DFT results

According to GGA-PBEsol, TiGe3 (space group I4/mmm) (on the lattice of TiGa3) has a lowest zone-center optical phonon frequency (negative if imaginary) of 68.38 cm⁻¹.
According to EAM (force field), CaF2-type platinum dialuminide (pressurized to 1.5 GPa) has a lowest zone-center optical phonon frequency (negative if imaginary) of 220.7 cm⁻¹.
According to GGA-PBEsol, GaPt5P (space group P4/mmm, #123) has a lowest zone-center optical phonon frequency (negative if imaginary) of 61.96 cm⁻¹.
At the GGA-PBEsol level, rock salt tantalum(IV) carbide (+1.6% biaxial strain in (001), no Poisson relaxation) shows a lowest zone-center optical phonon frequency (negative if imaginary) of 508.4 cm⁻¹, a basal-plane resistivity due to electron-phonon scattering at 300 K of 20.05 μΩ·cm, a phonon contribution to the c-axis resistivity at 300 K of 15.99 μΩ·cm, an electron-phonon interaction constant lambda of 0.878 and an electronic mean free path ℓ at 300 K of 3.938 nm. Experiment gives unstrained TaC (Fm-3m) an electron–phonon coupling constant of 0.62. Experiment gives unstrained TaC (NaCl type, Fm-3m) a resistivity of 30 μΩ cm. Experiment gives unstrained TaC (fcc, Fm-3m) a resistivity of 30 μΩ cm (pyrolytic deposit).
According to MEAM (force field), Ti (titanium) (space group P6/mmm, #191) (-0.5% isotropic strain within the (0001) plane) has a lowest zone-center optical phonon frequency (negative if imaginary) of 74.28 cm⁻¹.
According to GGA-PBEsol, rock-salt HfN (space group Fm-3m) (+1.6% uniaxial strain along [110], other dimensions held) has a lowest zone-center optical phonon frequency (negative if imaginary) of 479.4 cm⁻¹, an electron-phonon interaction constant lambda of 0.751 and an electronic mean free path ℓ at 300 K of 5.664 nm.
At the GGA-PBEsol level, perovskite-type InSc3B shows a lowest zone-center optical phonon frequency (negative if imaginary) of 116.6 cm⁻¹, an electron-phonon interaction constant lambda of 0.720 and an electronic mean free path ℓ at 300 K of 2.196 nm.
According to EAM (force field), W2TaTi (space group P4/mmm, #123) has a lowest zone-center optical phonon frequency (negative if imaginary) of 101.0 cm⁻¹.
At the GGA-PBEsol level, NbMo2CN2 (space group P3m1, #156) shows a lowest zone-center optical phonon frequency (negative if imaginary) of 159.2 cm⁻¹, a basal-plane resistivity due to electron-phonon scattering at 300 K of 23.97 μΩ·cm, a phonon contribution to the c-axis resistivity at 300 K of 34.16 μΩ·cm, an electron-phonon interaction constant lambda of 0.544 and an electronic mean free path ℓ at 300 K of 6.318 nm.
At the r²SCAN level, HfVMoC2 (space group R3m) shows a lowest zone-center optical phonon frequency (negative if imaginary) of 113.0 cm⁻¹.
At the PET-OMAD-S+D3(BJ) (machine-learned potential) level, tetradymite-type Sb2SeTe2 (+1.6% isotropic strain within the (0001) plane) shows a lowest zone-center optical phonon frequency (negative if imaginary) of 55.58 cm⁻¹.
At the GGA-PBEsol level, Al2BP3 (space group I-4m2, #119) (+1% strain applied along the [100] axis) shows a lowest zone-center optical phonon frequency (negative if imaginary) of 119.0 cm⁻¹, a κl,avg (300 K) of 42.55 W/(m K), a κph(300 K) perpendicular to the c axis of 47.38 W/(m K) and a κl,avg (300 K, no isotope scattering) of 42.90 W/(m K).